We ran r²SCAN with HSE06 band edges on Al incorporated on the Zn sublattice in tetragonal MgZn3Se4 (I-42m, No. 121) (2b site (0, 0, 0.5), under growth conditions most favorable to the defect) and found that its ΔEf(q = +1) with the Fermi energy at the VBM is -1.75 eV and its ΔEf(q = 0) with the Fermi energy at the VBM is 0.90 eV.

We ran r²SCAN with HSE06 band edges on F incorporated on the S sublattice in triclinic Cu6As4S9 (P1, No. 1) (Wyckoff site 1a, (x, y, z) = (0.25, 0.49, 1.01), atomic chemical potentials minimizing the defect formation energy) (remark: further charges may be stable) and found that its ΔEf(q = +1) with the Fermi energy at the VBM is 2.07 eV, its ΔEf(q = 0) with the Fermi energy at the VBM is 1.50 eV and its ΔEf(q = -1) with the Fermi energy at the VBM is 1.80 eV.

When interstitial H in monoclinic Sr5P8 (C2/m, No. 12) (optimal growth conditions for forming the defect) is calculated with r²SCAN+rVV10 with HSE06 band edges, the ΔEf(q = +1) with the Fermi energy at the VBM is 0.12 eV and the ΔEf(q = -1) with the Fermi energy at the VBM is 2.49 eV.

We ran r²SCAN with HSE06 band edges on a vacancy on the O sublattice in β-TeO3 (in equilibrium with the host's decomposition products) and found that its ΔEf(q = +2) with the Fermi energy at the VBM is -1.91 eV, its ΔEf(q = +1) with the Fermi energy at the VBM is 0.05 eV, its ΔEf(q = 0) with the Fermi energy at the VBM is 2.09 eV, its ΔEf(q = -1) with the Fermi energy at the VBM is 4.74 eV and its ΔEf(q = -2) with the Fermi energy at the VBM is 7.78 eV.

We ran r²SCAN+rVV10 with HSE06 band edges on interstitial Cu in rhombohedral BiI3 (optimal growth conditions for forming the defect) (remark: further charges may be stable) and found that its ΔEf(q = +2) with the Fermi energy at the VBM is -1.46 eV, its ΔEf(q = +1) with the Fermi energy at the VBM is -0.78 eV, its ΔEf(q = 0) with the Fermi energy at the VBM is 1.69 eV and its ΔEf(q = -1) with the Fermi energy at the VBM is 3.68 eV.

We ran r²SCAN with HSE06 band edges on a vacancy on the O sublattice in Zn2SiO4-II (optimal growth conditions for forming the defect) (remark: further charges may be stable) and found that its ΔEf(q = +2) with the Fermi energy at the VBM is -3.63 eV, its ΔEf(q = +1) with the Fermi energy at the VBM is -0.28 eV and its ΔEf(q = 0) with the Fermi energy at the VBM is 1.99 eV.

We ran r²SCAN with HSE06 band edges on a vacancy on the P sublattice in 2-MnP4 (Wyckoff position 2i (0.3, 0.65, 0.42), at the chemical potential limit that most favours the defect) (remark: further charges may be stable) and found that its ΔEf(q = 0) with the Fermi energy at the VBM is 2.39 eV, its ΔEf(q = -1) with the Fermi energy at the VBM is 3.46 eV, its ΔEf(q = -2) with the Fermi energy at the VBM is 4.39 eV and its ΔEf(q = -3) with the Fermi energy at the VBM is 5.83 eV.

When Sm incorporated on the Ba sublattice in orthorhombic Ba(OH)I (Pnma, No. 62) (optimal growth conditions for forming the defect) is calculated with r²SCAN+rVV10 with HSE06 band edges, the ΔEf(q = +1) with the Fermi energy at the VBM is -1.24 eV, the ΔEf(q = -1) with the Fermi energy at the VBM is 7.09 eV and the ΔEf(q = -2) with the Fermi energy at the VBM is 12.55 eV.

When a vacancy on the Ga sublattice in triclinic InGa7O12 (P-1, No. 2) (Wyckoff position 2i (0.16, 0.67, 0.05), at the chemical potential limit that most favours the defect) is calculated with r²SCAN with HSE06 band edges, the ΔEf(q = -3) with the Fermi energy at the VBM is 11.80 eV.

When a vacancy on the F sublattice in triclinic Ba(PF6)F (P-1, No. 2) (Wyckoff position 2i (0.28, 0.59, 0.59), at the chemical potential limit that most favours the defect) is calculated with r²SCAN with HSE06 band edges, the ΔEf(q = +1) with the Fermi energy at the VBM is -3.80 eV, the ΔEf(q = 0) with the Fermi energy at the VBM is 1.77 eV and the ΔEf(q = -1) with the Fermi energy at the VBM is 6.62 eV.

We ran r²SCAN+rVV10 with HSE06 band edges on Al incorporated on the Si sublattice in orthorhombic CsSmSiS4 (P212121, No. 19) (optimal growth conditions for forming the defect) and found that its ΔEf(q = +1) with the Fermi energy at the VBM is 1.07 eV, its ΔEf(q = 0) with the Fermi energy at the VBM is 1.17 eV and its ΔEf(q = -1) with the Fermi energy at the VBM is 2.12 eV.

We ran r²SCAN with HSE06 band edges on a vacancy on the Mg sublattice in orthopyroxene MgGeO3 (8c position, (x, y, z) = (0.16, 0.12, 0.51), growth chemical potentials minimizing the defect's E_form) (remark: further charges may be stable) and found that its ΔEf(q = +2) with the Fermi energy at the VBM is 3.23 eV, its ΔEf(q = +1) with the Fermi energy at the VBM is 4.34 eV, its ΔEf(q = 0) with the Fermi energy at the VBM is 4.82 eV, its ΔEf(q = -1) with the Fermi energy at the VBM is 5.69 eV and its ΔEf(q = -2) with the Fermi energy at the VBM is 8.14 eV.

We ran r²SCAN with HSE06 band edges on Ag on Ga's site in alpha-AgGaO2 (R-3m) (in equilibrium with the phases into which the crystal would decompose) and found that its ΔEf(q = -1) with the Fermi energy at the VBM is 3.53 eV and its ΔEf(q = -2) with the Fermi energy at the VBM is 5.70 eV.

We ran r²SCAN with HSE06 band edges on F incorporated on the O sublattice in monoclinic KBaYSi2O7 (P21/c, No. 14) (site 4e, (x, y, z) = (0.26, 0.54, 0.63), μ limit with the lowest defect E_form) and found that its ΔEf(q = +1) with the Fermi energy at the VBM is -3.02 eV, its ΔEf(q = 0) with the Fermi energy at the VBM is 2.48 eV and its ΔEf(q = -1) with the Fermi energy at the VBM is 7.51 eV.

We ran r²SCAN with HSE06 band edges on a Te antisite on the Se site in monoclinic Cu2Al2TeSe3 (C2, No. 5) (4c position, (x, y, z) = (0.25, 0.26, 0.75), growth chemical potentials minimizing the defect's E_form) and found that its ΔEf(q = 0) with the Fermi energy at the VBM is 0.07 eV.

We ran r²SCAN+rVV10 with HSE06 band edges on a vacancy on the Pd sublattice in monoclinic PdGeSeS2 (C2/m, No. 12) (optimal growth conditions for forming the defect) and found that its ΔEf(q = +1) with the Fermi energy at the VBM is 1.85 eV, its ΔEf(q = -1) with the Fermi energy at the VBM is 2.98 eV and its ΔEf(q = -2) with the Fermi energy at the VBM is 4.47 eV.

We ran r²SCAN with HSE06 band edges on N incorporated on the O sublattice in rhombohedral Na3Ag3W2O6F6 (R-3, No. 148) (in equilibrium with the host's decomposition products) and found that its ΔEf(q = 0) with the Fermi energy at the VBM is 4.24 eV and its ΔEf(q = -1) with the Fermi energy at the VBM is 5.74 eV.

When Pb incorporated on the Bi sublattice in monoclinic Bi10Mo3O24 (C2, No. 5) (4c position, (x, y, z) = (0.24, 0.48, 0.81), growth chemical potentials minimizing the defect's E_form) is calculated with r²SCAN with HSE06 band edges, the ΔEf(q = -1) with the Fermi energy at the VBM is 2.09 eV.

When Pb incorporated on the Bi sublattice in monoclinic BiMgVO5 (P21/c, No. 14) (optimal growth conditions for forming the defect) is calculated with r²SCAN with HSE06 band edges, the ΔEf(q = 0) with the Fermi energy at the VBM is 1.22 eV and the ΔEf(q = -1) with the Fermi energy at the VBM is 2.62 eV.

When interstitial Ta in beta-Ga2O3 (C2/m, No. 12) (optimal growth conditions for forming the defect) is calculated with r²SCAN with HSE06 band edges (remark: further charges may be stable), the ΔEf(q = +3) with the Fermi energy at the VBM is -3.65 eV.

We ran r²SCAN with HSE06 band edges on a vacancy on the Ge sublattice in triclinic Ge3Si13 (P1, No. 1) (Wyckoff site 1a, (x, y, z) = (0.5, 0.82, 0.06), atomic chemical potentials minimizing the defect formation energy) (remark: further charges may be stable) and found that its ΔEf(q = 0) with the Fermi energy at the VBM is 3.68 eV, its ΔEf(q = -1) with the Fermi energy at the VBM is 4.41 eV, its ΔEf(q = -2) with the Fermi energy at the VBM is 5.52 eV and its ΔEf(q = -3) with the Fermi energy at the VBM is 7.09 eV.

When interstitial H in LaSb3O9 (Cmcm) (in the growth that favours it most) is calculated with r²SCAN with HSE06 band edges (remark: further charges may be stable), the ΔEf(q = +1) with the Fermi energy at the VBM is -2.08 eV.

We ran r²SCAN+rVV10 with HSE06 band edges on Ho incorporated on the Zn sublattice in wurtzite ZnTe (optimal growth conditions for forming the defect) and found that its ΔEf(q = +1) with the Fermi energy at the VBM is 0.59 eV, its ΔEf(q = -1) with the Fermi energy at the VBM is 4.22 eV, its ΔEf(q = -2) with the Fermi energy at the VBM is 6.74 eV and its ΔEf(q = -3) with the Fermi energy at the VBM is 8.83 eV.

We ran r²SCAN+rVV10 with HSE06 band edges on Li incorporated on the Zn sublattice in orthorhombic HgZn3Te4 (Pmn21, No. 31) (4b site (0.25, 0.34, 0.49), under growth conditions most favorable to the defect) and found that its ΔEf(q = 0) with the Fermi energy at the VBM is 0.67 eV and its ΔEf(q = -1) with the Fermi energy at the VBM is 0.72 eV.

We ran r²SCAN with HSE06 band edges on a vacancy on the Be sublattice in tetragonal MgBeSe2 (I-42d, No. 122) (optimal growth conditions for forming the defect) and found that its ΔEf(q = +3) with the Fermi energy at the VBM is 1.55 eV, its ΔEf(q = -1) with the Fermi energy at the VBM is 2.94 eV and its ΔEf(q = -2) with the Fermi energy at the VBM is 4.82 eV.

We ran r²SCAN with HSE06 band edges on a vacancy on the Cu sublattice in orthorhombic Cu2O3 (Fdd2, No. 43) (in equilibrium with the host's decomposition products) and found that its ΔEf(q = +2) with the Fermi energy at the VBM is 0.89 eV and its ΔEf(q = +1) with the Fermi energy at the VBM is 0.75 eV.

We ran r²SCAN with HSE06 band edges on a vacancy on the W sublattice in cubic Cu6SnWSe8 (F-43m, No. 216) (optimal growth conditions for forming the defect) and found that its ΔEf(q = -2) with the Fermi energy at the VBM is 3.64 eV.

When O vacancy in ZnSe2O5 (Pbcn) (site 8d at 0.2 0.21 0.16, in equilibrium with the phases into which the crystal would decompose) is calculated with r²SCAN with HSE06 band edges (remark: further charges may be stable), the ΔEf(q = +2) with the Fermi energy at the VBM is -1.87 eV, the ΔEf(q = +1) with the Fermi energy at the VBM is -0.44 eV and the ΔEf(q = 0) with the Fermi energy at the VBM is 1.29 eV.

When a vacancy on the Mg sublattice in rhombohedral Mg2SeS (R-3m, No. 166) (optimal growth conditions for forming the defect) is calculated with r²SCAN with HSE06 band edges, the ΔEf(q = +2) with the Fermi energy at the VBM is 1.10 eV, the ΔEf(q = -1) with the Fermi energy at the VBM is 2.25 eV and the ΔEf(q = -2) with the Fermi energy at the VBM is 2.97 eV.

We ran r²SCAN with HSE06 band edges on Mn incorporated on the Mg sublattice in tetragonal Sr2MgMoO6 (I4/m, No. 87) (optimal growth conditions for forming the defect) and found that its ΔEf(q = +5) with the Fermi energy at the VBM is -8.08 eV, its ΔEf(q = +4) with the Fermi energy at the VBM is -7.60 eV, its ΔEf(q = +3) with the Fermi energy at the VBM is -6.82 eV, its ΔEf(q = +2) with the Fermi energy at the VBM is -5.94 eV, its ΔEf(q = +1) with the Fermi energy at the VBM is -3.02 eV and its ΔEf(q = 0) with the Fermi energy at the VBM is -0.03 eV.

We ran r²SCAN with HSE06 band edges on N incorporated on the O sublattice in valentinite (Sb2O3) (site 8e, (x, y, z) = (0.15, 0.06, 0.86), μ limit with the lowest defect E_form) and found that its ΔEf(q = +1) with the Fermi energy at the VBM is 2.16 eV, its ΔEf(q = 0) with the Fermi energy at the VBM is 2.75 eV and its ΔEf(q = -1) with the Fermi energy at the VBM is 3.44 eV.

When Al on Si's site in CaAg2SiSe4 (I222) (in the growth that favours it most) is calculated with r²SCAN+rVV10 with HSE06 band edges (remark: Its formation energy is below zero at every Fermi level, so either the crystal takes up this defect in bulk, or a competing phase that would limit it isn't listed), the ΔEf(q = 0) with the Fermi energy at the VBM is -0.35 eV and the ΔEf(q = -1) with the Fermi energy at the VBM is -0.33 eV.